Calculated properties

With DFT (r2SCAN), we obtain for FeTe (P2/c) a volume of the conventional unit cell of 216.0 Å³, a number of atoms in the cell of 8 and a volume per atom of 27.00 Å³.
Calculations on Cu2GaAlO4 (P2/m) with PBE+U yield a unit cell volume (8 atoms) of 88.06 Å³.
With DFT (r2SCAN), we obtain for Sm3(BO3)S3 (P-1) a cell volume V (20 atoms) of 348.0 Å³ and a volume per atom of 17.40 Å³.
With DFT (LDA), we obtain for Hf5Hg4Al (P4/mmm) a unit-cell volume (Z = 1) of 191.3 Å³ and a volume per atom of 19.13 Å³.
Calculations on NaAcPb2Se2S2 (Imm2) with SevenNet-l3i5 (machine-learned potential) yield a unit cell volume of 457.2 Å³ and a number of atoms in the cell of 16.
With DFT (PBEsol), we obtain for Ga4Al2PSb5 (P3m1) a volume of the unit cell of 327.9 Å³ and a number of formula units Z of 1.
With DFT (r2SCAN), we obtain for Mg3Si4O11 (Pmma) a unit cell volume of 424.4 Å³ and a number of formula units Z of 2.
With SCAN+rVV10, we obtain for Li8Rh4Al3Ga (P-43m) a unit-cell volume of 206.1 Å³ and a number of formula units Z of 1.
Calculations on NbPdGa (I4mm) with DFT (r2SCAN) yield a cell volume (6 atoms) of 93.01 Å³ and a volume per atom of 15.50 Å³.
Calculations on W4Si3Ge5 (Imm2) with PET-OMAD-S (machine-learned potential) yield a volume of the conventional unit cell (24 atoms) of 343.9 Å³.
With DFT (PBEsol), we obtain for Cu2O (P43212) a volume of the conventional unit cell (Z = 4) of 149.2 Å³.
With DFT (r2SCAN), we obtain for HfSO5 (Pnma) a conventional cell volume of 443.6 Å³ and a number of atoms in the cell of 28.
With DFT (PBE), we obtain for B1 LaSb a cell volume of 280.5 Å³ and a number of atoms in the cell of 8.
Calculations on Dy2Fe3Si5 (P4/mnc) with DFT (r2SCAN) yield a cell volume V of 580.8 Å³ and a number of formula units Z of 4.
With DFT (r2SCAN), we obtain for CaHgO2 (P63/mmc) a unit cell volume (Z = 2) of 139.7 Å³.
With DFT (r2SCAN), we obtain for Ir4Mg3In5 (P-43m) a cell volume of 248.7 Å³ and a number of formula units Z of 1.